| compound | symmetry | system | method | remark | result |
|---|---|---|---|---|---|
| orthorhombic Zr-Co-Ru compound Zr3Co2Ru | Cmmm | - | r2SCAN | - | average Bader charge of Zr 1.41 e; average Bader charge of Co -1.24 e; average Bader charge of Ru -1.77 e |
| FeZrTe | F-43m | - | r2SCAN | - | Fröhlich coupling constant α for electrons 0.430; electron polaron stabilization energy 17 meV; m*_pol (electron) 0.86 mₑ; hole Fröhlich coupling constant 0.456; polaronic binding energy of a hole 18 meV; polaron mass for holes 1.1 mₑ |
| Cu4Au5Ga | P4/mmm | - | r2SCAN | - | Ga 4p PDOS per atom integrated over occupied states 2.4; E_F-referenced center of mass of the occupied Ga 4p partial DOS -4.67 eV |
| orthorhombic AgTaO(SeO3)2 | Cmcm | - | r2SCAN+rVV10 | - | V_zz at the Ag nucleus 13.0 ×10²¹ V/m²; quadrupole asymmetry parameter for silver 0.16; V_zz at the Ta nucleus -30.6 ×10²¹ V/m²; quadrupole asymmetry parameter for tantalum 0.03; Ta NQCC (absolute value) 2347 MHz; highest Ta NQR frequency 503 MHz |
| orthorhombic TcOF2 | Pnna | - | HSE06 | - | computed E_g (direct) 2.56 eV |
| hexagonal La2Pd6Ge3 (lanthanum palladium germanide) | P-62m | - | r2SCAN | - | mean Bader atomic volume of lanthanum 21.1 Å3; mean Bader atomic volume of palladium 19.9 Å3; mean Bader atomic volume of germanium 17.1 Å3 |
| HgBeTe2 | Cm | - | r2SCAN+rVV10 and r2SCAN | signs depend on the cell's orientation | piezoelectric coefficient e31 -0.02 C/m2; piezoelectric coefficient e32 -0.13 C/m2; piezoelectric coefficient e33 0.08 C/m2; piezoelectric coefficient e35 -0.12 C/m2 |
| antifluorite Mg2C | - | 300 K | r2SCAN | - | κ_L 31 W/(m K); lattice thermal conductivity κ_pure of isotopically pure material 33 W/(m K); κ_L at 100 nm grain size 22 W/(m K); thermal diffusivity due to phonons 12 mm²/s; volumetric heat capacity at constant volume 2.46 MJ/(m³ K); specific-heat-weighted anharmonic phonon linewidth in percent of frequency 2.7 |
| triclinic C12H34B12N4 | P-1 | - | r2SCAN+rVV10 shifted to the HSE06 gap | - | static index of refraction (electronic only) 1.73; ε_∞ 2.98; refractive index at a wavelength of 589 nm 1.75; long-wavelength Δn 0.121; 589 nm birefringence 0.131; Abbe no. 41 |
| tetragonal MgFeTiO4 (magnesium iron titanium oxide) | P41 | - | HSE06 | - | max abs(m) in Fe atomic spheres 3.45 μ_B |
| MnPd2Te2 | Ibam | - | r2SCAN | - | formation energy per atom -0.33 eV/atom |
| monoclinic BaAg2SiTe3S | Cm | - | r2SCAN+rVV10 shifted to the HSE06 gap | - | computed absorption onset energy minus bandgap 0.99 eV; direct absorption edge (α = 10 μm⁻¹) 2.81 eV; direct absorption coefficient at 589 nm 0.44 per μm; maximum theoretical PV efficiency for a 0.5-micrometer-thick absorber (direct absorption only) 10.8 % |
| orthorhombic Ba-Au-Ga compound BaAuGa2 | Cmcm | - | r2SCAN | - | abs. cross section per particle volume (small sphere in water, 400–700 nm) 19 μm²/μm³; abs. cross section per particle volume (small sphere in water, 700–1350 nm) 6.7 μm²/μm³ |
| tetragonal Mg-Hf-Pd compound Mg2HfPd9 | P4/mmm | - | r2SCAN | - | Hf 5d PDOS per atom integrated over occupied states 2.7; E_F-referenced center of mass of the occupied Hf 5d partial DOS -3.14 eV; Pd 4d PDOS per atom integrated over occupied states 9.4; E_F-referenced center of mass of the occupied Pd 4d partial DOS -2.66 eV |
| rhombohedral SmTlSe2 (samarium thallium selenide) | R-3m | - | SevenNet-l3i5 (machine-learned potential) | - | lowest ω_opt(Γ) (< 0 if imaginary) 37.63 cm⁻¹ |
| hexagonal Ti2Cr2AlC3 (titanium chromium aluminum carbide) | P63/mmc | - | r2SCAN | - | C11 398 GPa; C12 86.6 GPa; C13 82.2 GPa; C33 352 GPa; C44 129 GPa |